Computed values

formula  symmetry  theory  mean first-shell distance at the Te site [Å]
CsRbH2Te2  Pm  r²SCAN  1.668
C6H6Te6  P21/c, monoclinic  r²SCAN+D3(BJ)  2.148